compound	symmetry	theory	result
tetragonal Ca2BiAs	P4/mmm	r²SCAN+rVV10	arsenic 4p occupation number per atom 4.6; normalized first moment of the occupied As 4p projected density of states about EF -2.30 eV
monoclinic SrCr2(SeO3)4	P2/m	r²SCAN+U	chromium 3d occupation number per atom 4.1; centroid of the occupied Cr 3d PDOS (E_VBM = 0) -2.08 eV; selenium 4p occupation number per atom 2.1; centroid of the occupied Se 4p PDOS (E_VBM = 0) -5.23 eV; oxygen 2p occupation number per atom 4.9; centroid of the occupied O 2p PDOS (E_VBM = 0) -3.22 eV